DFT results

[DFT-r2SCAN] Mn4N3 (C2/m): unit-cell volume = 286.7 Å³, number of formula units Z = 4
[DFT-PBEsol] Nb3Re (Fm-3m): unit-cell volume = 264.6 Å³, number of atoms in the cell = 16
[DFT-r2SCAN] Cd2HgS3 (P63mc): unit-cell volume (Z = 2) = 307.4 Å³
[AM05] Mn2O3 (Pbca): unit-cell volume = 827.2 Å³, number of atoms in the cell = 80
[r2SCAN+D3(BJ)] Be2HgZnTe4 (P3m1): unit-cell volume = 212.3 Å³, number of formula units Z = 1
[DFT-r2SCAN] LiCu2F5 (Cmcm): unit-cell volume (Z = 4) = 382.1 Å³, volume per atom = 11.94 Å³
[DFT-PBE] Fe2CoPt2Ni3 (C2/m): unit-cell volume (Z = 2) = 201.0 Å³, volume per atom = 12.56 Å³
[SevenNet-0 (machine-learned potential)] MgZnSn2O6 (Pmc21): unit-cell volume = 229.1 Å³, number of formula units Z = 2
[DFT-PBEsol] AuNiP (P4/nmm): unit-cell volume = 83.81 Å³, number of atoms in the cell = 6
[DFT-r2SCAN] Ta4V2MnCo5 (Amm2): unit-cell volume (Z = 2) = 317.6 Å³
[DFT-r2SCAN] CuGeAsSe (Pmn21): unit-cell volume (8 atoms) = 174.1 Å³
[DFT-PBEsol] Mg5S4Se (C2/m): unit-cell volume = 359.1 Å³, number of atoms in the cell = 20
[r2SCAN+SOC] KCuC2 (P4/mmm): unit-cell volume (Z = 1) = 89.04 Å³
[SevenNet-l3i5 (machine-learned potential)] FeCo3Si4 (R3): unit-cell volume (hexagonal axes) = 261.9 Å³, number of atoms in the cell = 24
[PET-MAD-S 1.6 (machine-learned potential)] HfRh2Ga (Immm): unit-cell volume = 123.2 Å³, number of formula units Z = 2, volume per atom = 15.40 Å³
[r2SCAN+U] Co3F8 (C2/m): unit-cell volume (Z = 2) = 269.1 Å³
[MACE-MPA-0 (machine-learned potential)] HfZr2SiO8 (Pmmn): unit-cell volume (Z = 2) = 281.0 Å³
[DFT-r2SCAN] PbHfS3 (Pnma): unit-cell volume (Z = 4) = 459.2 Å³, volume per atom = 22.96 Å³
[DFT-HSE06] Sc3Zn2Ga (P-3m1): unit-cell volume = 112.7 Å³, number of formula units Z = 1, volume per atom = 18.79 Å³
[r2SCAN+U] CoV3O8 (Iba2): unit-cell volume (Z = 8) = 1185 Å³
[DFT-r2SCAN] Sc3N (R-3m): unit-cell volume (hexagonal axes, 24 atoms) = 433.4 Å³
[DFT-PBEsol] Mg2ZrTiO6 (P4/mmm): unit-cell volume = 123.5 Å³, number of formula units Z = 1
[DFT-r2SCAN] Fe3Zn2 (R-3m): unit-cell volume (hexagonal axes, Z = 6) = 413.4 Å³
[DFT-r2SCAN] PdSi6 (P-3m1): unit-cell volume = 1350 Å³, number of formula units Z = 10
[DFT-r2SCAN] Bi3Al5O12 (Ia-3d): unit-cell volume (160 atoms) = 1846 Å³
[r2SCAN+U] Sr4MgFe3O12 (Im-3m): unit-cell volume = 458.8 Å³, number of atoms in the cell = 40
[r2SCAN+rVV10] K2MnI5 (I4mm): unit-cell volume = 664.2 Å³, number of formula units Z = 2
[PET-OMat-S (machine-learned potential)] Mg2Co2Ga3 (C2/m): unit-cell volume (14 atoms) = 219.3 Å³
[SevenNet-0 (machine-learned potential)] PtRh3Ni2Al6 (I4mm): unit-cell volume = 319.5 Å³, number of formula units Z = 2
[DFT-r2SCAN] ZrFeRhGa (F-43m): unit-cell volume = 233.0 Å³, number of atoms in the cell = 16
[r2SCAN+rVV10] Ti6Cu2Ag (I4/mmm): unit-cell volume = 282.1 Å³, number of formula units Z = 2, volume per atom = 15.67 Å³
[HSE12] LaCuPb (P63mc): unit-cell volume (6 atoms) = 153.5 Å³